{"formula": "tetragonal AuPd6Ge", "sg": "P4/mmm, No. 123", "xc": "r2SCAN meta-GGA", "ΔE_hull [meV/atom]": 60, "cohesive energy Ec [eV/atom]": 4.19, "total DOS at the Fermi energy [per eV per atom]": 0.69, "Sommerfeld constant without mass enhancement [mJ/(mol K²)]": 13.12, "D_calc [g/cm³]": 12.44, "E_form (SOC) [eV/atom]": -0.202}
{"formula": "orthorhombic Au2MgCa3", "sg": "Immm, No. 71", "xc": "r2SCAN meta-GGA", "ΔE_hull [meV/atom]": 58, "cohesive energy Ec [eV/atom]": 3.08, "total DOS at the Fermi energy [per eV per atom]": 0.56, "Sommerfeld constant without mass enhancement [mJ/(mol K²)]": 7.86, "D_calc [g/cm³]": 5.65, "E_form (SOC) [eV/atom]": -0.617}
{"formula": "tetragonal PtIrZr4", "sg": "P4/mcc, No. 124", "xc": "r2SCAN meta-GGA", "ΔE_hull [meV/atom]": 20, "cohesive energy Ec [eV/atom]": 6.70, "total DOS at the Fermi energy [per eV per atom]": 1.05, "Sommerfeld constant without mass enhancement [mJ/(mol K²)]": 14.76, "D_calc [g/cm³]": 10.28, "E_form (SOC) [eV/atom]": -0.776}
{"formula": "rhombohedral Y2CBi", "sg": "R-3m, No. 166", "xc": "r2SCAN meta-GGA", "ΔE_hull [meV/atom]": 67, "cohesive energy Ec [eV/atom]": 5.26, "total DOS at the Fermi energy [per eV per atom]": 0.28, "Sommerfeld constant without mass enhancement [mJ/(mol K²)]": 2.64, "D_calc [g/cm³]": 7.26, "E_form (SOC) [eV/atom]": -0.720}
{"formula": "rhombohedral PtPdH6", "sg": "R-3, No. 148", "case": "-0.8% biaxial strain parallel to (10-10)", "xc": "PBEsol+DMFT", "γ [mJ/(mol K²)]": 2.424}
{"formula": "trigonal AlAuNiZr", "sg": "P-3m1, No. 164", "xc": "PBEsol+DMFT", "γ [mJ/(mol K²)]": 5.700}
{"formula": "tetragonal CrGeNbO6", "sg": "P42nm, No. 102", "xc": "r2SCAN+U", "isochoric molar heat capacity at 50 K [J/(mol K)]": 12.6, "isochoric molar heat capacity at 100 K [J/(mol K)]": 48.6, "isochoric molar heat capacity at 200 K [J/(mol K)]": 119.7, "isochoric molar heat capacity at 298 K [J/(mol K)]": 160.2, "isochoric molar heat capacity at 600 K [J/(mol K)]": 204.3, "isochoric molar heat capacity at 1000 K [J/(mol K)]": 216.9}
{"formula": "cubic BiTlMg", "sg": "F-43m, No. 216", "xc": "DFT (PBEsol)", "lowest optical phonon frequency at Γ (imaginary shown as negative) [cm-1]": 55.12, "average linear CTE at 300 K [ppm/°C]": 22.16, "Gruneisen gamma at 300 K": 1.840, "isobaric heat capacity Cp at T = 300 K [J/(mol K)]": 75.57, "entropy at 298.15 K [J/(mol K)]": 155.88}
{"formula": "NiAs-type ZrTe", "sg": "P63/mmc, No. 194", "xc": "r2SCAN meta-GGA", "ΔE_hull [meV/atom]": 82, "cohesive energy Ec [eV/atom]": 4.94, "total DOS at the Fermi energy [per eV per atom]": 0.38, "Sommerfeld constant without mass enhancement [mJ/(mol K²)]": 1.78, "D_calc [g/cm³]": 7.53, "E_form (SOC) [eV/atom]": -0.948}
{"formula": "orthorhombic CuSrSe2", "sg": "Cmcm, No. 63", "case": "-1.2% biaxial strain parallel to (001)", "xc": "PBEsol+DMFT", "γ [mJ/(mol K²)]": 1.152}
{"formula": "Ni3Rh", "case": "film with its surfaces parallel to the (100) planes, approximately 8 Å in thickness, {0001}-oriented with respect to the parent hexagonal axes", "xc": "PBEsol+DMFT", "γ [mJ/(mol K²)]": 58.44}
{"formula": "monoclinic SnCdAsP", "sg": "Cc, No. 9", "xc": "r2SCAN+rVV10", "isochoric molar heat capacity at 50 K [J/(mol K)]": 34.8, "isochoric molar heat capacity at 100 K [J/(mol K)]": 62.0, "isochoric molar heat capacity at 200 K [J/(mol K)]": 85.6, "isochoric molar heat capacity at 298 K [J/(mol K)]": 92.8, "isochoric molar heat capacity at 600 K [J/(mol K)]": 98.0, "isochoric molar heat capacity at 1000 K [J/(mol K)]": 99.2}
{"formula": "cubic Mg3GeN", "sg": "Pm-3m, No. 221", "xc": "DFT (PBEsol)", "lowest optical phonon frequency at Γ (imaginary shown as negative) [cm-1]": 163.6, "average linear CTE at 300 K [ppm/°C]": 13.94, "Gruneisen gamma at 300 K": 1.479, "isobaric heat capacity Cp at T = 300 K [J/(mol K)]": 111.30, "entropy at 298.15 K [J/(mol K)]": 127.35}
{"formula": "rhombohedral NiPdO2", "sg": "R-3m, No. 166", "case": "-0.5% biaxial strain parallel to (0001)", "xc": "PBEsol+DMFT", "γ [mJ/(mol K²)]": 25.508}
{"formula": "tetragonal Ga3ZnAg4Ca2", "sg": "P-4m2, No. 115", "xc": "r2SCAN meta-GGA", "ΔE_hull [meV/atom]": 77, "cohesive energy Ec [eV/atom]": 2.83, "total DOS at the Fermi energy [per eV per atom]": 0.49, "Sommerfeld constant without mass enhancement [mJ/(mol K²)]": 11.5, "D_calc [g/cm³]": 6.39}
{"formula": "Ti3Rh2Cu", "sg": "Cmmm", "xc": "r2SCAN meta-GGA", "ΔE_hull [meV/atom]": 42, "cohesive energy Ec [eV/atom]": 5.37, "total DOS at the Fermi energy [per eV per atom]": 0.72, "Sommerfeld constant without mass enhancement [mJ/(mol K²)]": 10.14, "D_calc [g/cm³]": 7.84}